Calculated properties

Within r2SCAN, CaLa2Th(BO3)4 (space group P-1) is found to have a formation energy of -3.3 eV/atom.
Within r2SCAN, monoclinic Zn2MoO4(TeO3) (space group No. 4) (remark: signs depend on the cell's orientation) is found to have an electro-optic tensor element r32 of 3.00 pm/V, an electro-optic tensor element r43 of 1.59 pm/V, an electro-optic tensor element r52 of 1.56 pm/V, an electro-optic tensor element r41 of 1.29 pm/V, an electro-optic tensor element r12 of 1.16 pm/V and an electro-optic tensor element r63 of 0.75 pm/V.
Within a learned potential, on a structure that the potential relaxed and DFT didn't, cubic Ti8Ta18Mn (space group No. 229) is found to have a mean atomic volume of the structure optimised with a machine-learned potential and not with DFT of 17.54 A^3/atom, a MLFF formation energy E_form of the MLFF-optimised structure without DFT re-optimisation of 0.061 eV/atom and an energy relative to competing phases from a machine-learning potential, on a geometry optimized with the potential but not with DFT of 76 meV/atom.
Within r2SCAN, orthorhombic LuAlB4 (space group No. 55) is found to have an intermediate-to-maximum principal plasma frequency ratio of 0.61, a solar absorptance of a flat surface of 45 %, a visible light transmittance of a film 10 nm thick of 42.3 %, a −ε1/ε2 at 555 nm of 0.00, an optical reflectance for 555 nm light of 46 % and a ΔR between polarizations at 555 nm of 32 points.
Within r2SCAN, rhombohedral Sc4PtPd2Zn (space group No. 166) is found to have a formation energy of -0.9 eV/atom.
Within r²SCAN+rVV10, monoclinic YBiSe3 (space group No. 11) (at 300 K) is found to have a wavenumber below which vibrational modes carry 50% of the heat current of 24 cm^-1 and a wavenumber below which vibrational modes carry 90% of the heat current of 100 cm^-1.
Within r²SCAN+rVV10, monoclinic PtBi3Te (space group No. 11) is found to have a formation energy of -0.2 eV/atom.
Within r²SCAN+rVV10 with HSE06 band edges, a substitutional magnesium impurity at the aluminum site in tetragonal Ag2InAlTe4 (space group No. 82) is found to have a (-1/0) charge transition level above the VBM of 0.05 eV and a (-1/0) charge transition level below the CBM of 1.48 eV.
a PtSeS/PtSTe heterobilayer was studied in r²SCAN+rVV10, where its interlayer binding energy equals 15.69 meV/Å^2, its interlayer distance equals 3.506 Å and its interfacial dipole equals 0.41 eV.
Within r2SCAN, orthorhombic Lu2Ni3B6 (space group No. 65) is found to have a bulk modulus of 205 GPa.
rhombohedral Y8Ge3PS4 (space group No. 166) was studied in r2SCAN, where its interband ε2 at 3 eV equals 8.1 and its interband ε2 at 5 eV equals 7.0.
Within r2SCAN, tetragonal SrScGa2 (space group No. 123) is found to have a plasma frequency of 4.47 eV, a root mean square (RMS) electron velocity on the Fermi surface of 6.08 ×10⁵ m/s, a ρλ of 15.9 ×10⁻¹⁶ Ω m², a minimum plasma energy ħω_p of 3.48 eV, a largest principal plasma frequency of 4.89 eV and a figure of merit ρλ along the optimal transport axis of 13.4 ×10⁻¹⁶ Ω m².